Calculations on monoclinic As4HfNiPd3Ti2 in #6 with r²SCAN yield a plasma frequency of 0.90 eV, an rms electron group velocity at EF of 1.55 ×10⁵ m/s, a bulk resistivity × electron mean free path of 104 ×10⁻¹⁶ Ω m², a plasma frequency along the direction where it is lowest of 0.76 eV, an ωp,max of 0.98 eV and a resistivity–mean free path product along the best axis of 84.8 ×10⁻¹⁶ Ω m².
With r²SCAN, we obtain for orthorhombic CoLa2Pd in #38 a plasma frequency of 2.41 eV, an rms electron group velocity at EF of 3.31 ×10⁵ m/s, a bulk resistivity × electron mean free path of 30.1 ×10⁻¹⁶ Ω m², a plasma frequency along the direction where it is lowest of 2.15 eV, an ωp,max of 2.57 eV and a resistivity–mean free path product along the best axis of 27.5 ×10⁻¹⁶ Ω m².
With r²SCAN, we obtain for Sc4Rh2InGa in R-3m a partial DOS of Sc 3d states at EF per eV and Sc atom of 0.49, a partial DOS of Rh 4d states at EF per eV and Rh atom of 0.50, a partial DOS of In 5s states at EF per eV and In atom of 0.048, a partial DOS of In 5p states at EF per eV and In atom of 0.32, a partial DOS of Ga 4s states at EF per eV and Ga atom of 0.035 and a partial DOS of Ga 4p states at EF per eV and Ga atom of 0.40.
With r2SCAN, for the best-conducting or the mean polarisation, we obtain for FeCo2 in P4/mmm (remark: above a zero of ε1 at 2.16 eV that is too damped to count) a lowest plasmon excitation energy (polarization-averaged or polarized along the best-conducting direction) of 15.71 eV.